Computed values

crystal, space group, system, theory, remark, result
diamond-cubic C, -, "arsenic diffusing interstitially, 1+ charge state, unpaired electrons: 2", r2SCAN, "If the spin changes on the way, to 0 unpaired electrons, the barrier in r2SCAN could be as low as 7.98 eV; If the spin changes on the way, to 0 unpaired electrons, the barrier in HSE06 could be as low as 7.86 eV", Em (3D) 8.35 eV
HgCd2O3, R-3m, "Cd migration by the interstitial mechanism, charge: 2, path: the easiest", HSE06 on a learned potential's paths, -, migration energy barrier 0.38 eV
YOF, R-3m, "Ga migration by the interstitial mechanism, rhombohedral, charge +1", HSE06, -, ΔEm for migration in the (0 0 1) plane 1.60 eV
fluorite-type CaF2, -, "hydrogen diffusing interstitially, 1+ charge state", CCSD(T) embedded in RPA+, this method missed its lab check, Em (3D) 0.46 eV
tetragonal As2GeMg, "I-42d, No. 122", "vacancy-mediated magnesium self-diffusion, ion charge: 2, path: the easiest", HSE06 on a learned potential's paths, -, migration energy barrier 0.73 eV
GaN, -, "vacancy-mediated nitrogen self-diffusion, 3+ charge state", CCSD(T) embedded in RPA+, not checked against measurements, activation energy for one nearest-neighbor hop (3.18 Å) 2.97 eV
β-N4Si3, -, "beryllium diffusing interstitially, 2+ charge state", RPA+ on r²SCAN's orbitals, this method missed its lab check, activation energy for migration along [0 0 1] 0.11 eV
orthorhombic CaFeNi2O12P3, "Imma, No. 74", "calcium diffusing interstitially, ion charge: 2, path: the easiest", HSE06 on a learned potential's paths, -, migration energy barrier 0.26 eV
GaAs, -, "Zr migration by the vacancy mechanism, zinc-blende, on Ga's site, paired with a vacancy of Ga, charge -2", RPA+ on HSE06's orbitals, this method missed its lab check, Em (3D) 2.13 eV
Ge, -, "tungsten diffusing interstitially, neutral charge state", r2SCAN, "At the highest saddle the closed shell isn't the lowest electronic state; If the spin changes on the way, to 2 unpaired electrons, the barrier in r2SCAN in the smaller cell could be as low as 0.76 eV; If the spin changes on the way, to 4 unpaired electrons, the barrier in r2SCAN in the smaller cell could be as low as 0.84 eV", Em (3D) 1.14 eV
rutile O2Sn, -, "titanium diffusing interstitially, 3+ charge state, unpaired electrons: 1", HSE06, "At the lowest form or the saddle a carrier is only weakly bound, and spreads over much of the supercell; this method missed its lab check", activation energy for migration along [0 0 1] 0.95 eV
bixbyite O3Y2, -, "chlorine diffusing interstitially, 1- charge state", RPA+ on r²SCAN's orbitals, this method missed its lab check, Em (3D) 2.02 eV
monoclinic HfO2, -, "diffusion of the Sr_{Hf}-v_{Hf} complex, 6- charge state", RPA+ on HSE06's orbitals, "The guest and the vacancy have formal charges of one sign, so they may repel, and be kept together only by the definition; this method missed its lab check", ΔEm for migration in the (1 0 0) plane 3.46 eV
hexagonal La2O3, -, "vacancy-mediated oxygen self-diffusion, 2+ charge state", RPA+ on HSE06's orbitals, not checked against measurements, activation energy for one nearest-neighbor hop (2.89 Å) 0.78 eV
WC-type NTa, "P-6m2, No. 187", diffusion of the Pd_{Ta}-v_{Ta} complex, r2SCAN, -, ΔEm for migration in the (0 0 1) plane 2.74 eV; highest saddle-point energy for solute jumps 2.16 eV; upper-bound migration barrier for 3D percolation 4.00 eV
tetragonal BaO12Sr3Ti4, "P4/mmm, No. 123", "vacancy-mediated oxygen self-diffusion, ion charge: -2, path: the easiest", HSE06 on a learned potential's paths, -, migration energy barrier 0.58 eV
triclinic BiO3Zn, "P-1, No. 2", "vacancy-mediated zinc self-diffusion, ion charge: 2, path: the easiest", r²SCAN on a learned potential's paths, -, migration energy barrier 1.98 eV
Ir, -, diffusion of the Co_{Ir}-v_{Ir} complex, r2SCAN, -, Em (3D) 2.22 eV; highest saddle-point energy for solute jumps 1.12 eV; activation energy for diffusion (Ea) 3.99 eV; E_f^vac 1.58 eV; solute-vacancy binding energy (positive = attractive) -0.20 eV
orthorhombic F3Y, "Pnma, No. 62", "sulfur diffusing interstitially, 2+ charge state", r2SCAN, -, migration barrier Em in the [0 1 0] direction 0.91 eV; upper-bound migration barrier for 3D percolation 1.41 eV
high-temperature hexagonal Al2BaO4, -, "barium diffusing interstitially, ion charge: 2, path: the easiest", r²SCAN on a learned potential's paths, -, migration energy barrier 1.13 eV
θ-Al2O3, "C2/m, No. 12", "palladium diffusing interstitially, neutral charge state", r2SCAN, -, migration barrier Em in the [0 1 0] direction 0.28 eV; (2 0 -1) in-plane migration barrier (upper bound) 2.76 eV; upper-bound migration barrier for 3D percolation 2.85 eV
4H-CSi, -, "zirconium diffusing interstitially, neutral charge state, unpaired electrons: 2", RPA+ on HSE06's orbitals, "If the spin changes on the way, to 0 unpaired electrons, the barrier in r2SCAN could be as low as 1.45 eV; If the spin changes on the way, to 0 unpaired electrons, the barrier in HSE06 could be as low as 1.50 eV; this method missed its lab check", ΔEm for migration in the (0 0 1) plane 2.08 eV
AlAs, -, "indium diffusing interstitially, 1+ charge state", r2SCAN, -, Em (3D) 0.69 eV
zinc-blende AsB, -, "diffusion of the Ge_{B}-v_{B} complex, 2- charge state", HSE06, this method missed its lab check, Em (3D) 3.91 eV
TiO2, -, "O migration by the vacancy mechanism, rutile, charge +2", CCSD(T) embedded in RPA+, "In 72 sites r2SCAN's value is 1.66 eV, so it may not be converged with the cell's size; r2SCAN's value in the smaller cell, where this and the later corrections are taken, differs from the larger cell's by 0.22 eV; not checked against measurements", activation barrier for one jump of 2.95 Å (third-shortest jump length) 1.88 eV
tetragonal O2Zr, "P42/nmc, No. 137", "diffusion of the La_{Zr}-v_{Zr} complex, 5- charge state", r2SCAN, "r2SCAN's barrier changed by -3.96 eV from the smaller supercell to the larger, so it may not be converged in the cell's size; With this defect the whole of the smaller supercell can distort from the tetragonal structure, and fall in r2SCAN by 1.0 eV; The lowest form's or the saddle's largest moves, in the smaller cell and then in HSE06, add up to over 0.8 Å, so HSE06's value is less sure", Em (3D) 3.17 eV; highest saddle-point energy for solute jumps 2.48 eV
Mg2TiO4, P4122, "O migration by the interstitial mechanism, path: the easiest", HSE06 on a learned potential's paths, -, migration energy barrier 0.27 eV
Si, -, "gallium diffusing interstitially, 1+ charge state", RPA+ on HSE06's orbitals, -, Em (3D) 1.31 eV
GaP, -, "zirconium diffusing interstitially, 1+ charge state, unpaired electrons: 3", RPA+ on HSE06's orbitals, "If the spin changes on the way, to 1 unpaired electrons, the barrier in r2SCAN could be as low as 1.49 eV; If the spin changes on the way, to 1 unpaired electrons, the barrier in HSE06 could be as low as 1.59 eV", Em (3D) 2.45 eV
tetragonal Ba3In2O6, "I4/mmm, No. 139", "vacancy-mediated barium self-diffusion, ion charge: 2, path: the easiest", HSE06 on a learned potential's paths, -, migration energy barrier 1.14 eV
CF-type Al2CaO4, -, "calcium diffusing interstitially, ion charge: 2, path: the easiest", r²SCAN on a learned potential's paths, -, migration energy barrier 2.73 eV
SeZn, -, "indium diffusing interstitially, 1+ charge state", r2SCAN, -, Em (3D) 0.48 eV